First-principles data

Free holes in chalcopyrite lithium indium diselenide was studied in HSE06 with spin–orbit coupling, where its highest power factor over relaxation time (300 K) equals 8.3 ×10¹⁰ W/(m K² s), its highest power factor over relaxation time (600 K) equals 25 ×10¹⁰ W/(m K² s) and its highest power factor over relaxation time (900 K) equals 44 ×10¹⁰ W/(m K² s). YPdGa6 [P4/mmm] was studied in r2SCAN, where its electrons per atom (filled shells, Y 4d) equals 2.0, its band centre from the Fermi level (filled shells, Y 4d) equals -2.73 eV, its electrons per atom (filled shells, Pd 4d) equals 9.2, its band centre from the Fermi level (filled shells, Pd 4d) equals -4.20 eV, its electrons per atom (filled shells, Ga 4s) equals 1.0 and its band centre from the Fermi level (filled shells, Ga 4s) equals -7.13 eV. Within HSE06, CdIn<sub>2</sub>GeN<sub>4</sub> [Pmn2<sub>1</sub>, No. 31] is found to have a calculated least direct gap of 1.40 eV and a calculated band gap with spin-orbit coupling of 1.40 eV. CrFe14Zn [Cmmm] was studied in r2SCAN, where its site moments (Cr) equals -2.74 μB and its site moments (Zn) equals -0.07 μB. Within r2SCAN+rVV10, KMgAs [P4/nmm, No. 129] is found to have a density of 2.91 g/cm³, an energy above competing phases of -125 meV/atom and a cohesive energy of 2.79 eV/atom. CsHf2(AsO4)3 [R-3c] was studied in HSE06, where its calculated least direct gap equals 6.48 eV, its calculated band gap with spin-orbit coupling equals 6.49 eV and its calculated least direct gap with spin-orbit coupling equals 6.49 eV. FeTeS [Pmn2<sub>1</sub>, No. 31] was studied in r2SCAN, where its bulk over shear modulus equals 1.24, its longitudinal sound speed equals 5.91 km/s, its transverse sound speed equals 3.68 km/s, its mean sound speed equals 4.06 km/s, its Debye temperature equals 467 K and its minimum lattice thermal conductivity equals 1.1 W/(m K). HgCdIn2I4 [C2/m] was studied in r2SCAN+rVV10 shifted to the HSE06 gap, where its refractive index at long wavelengths equals 2.81, its electronic permittivity equals 7.91, its refractive index at 589 nm equals 3.36, its birefringence at long wavelengths equals 0.223, its birefringence at 589 nm equals 0.726 and its onset of direct absorption at 1 per μm equals 1.98 eV.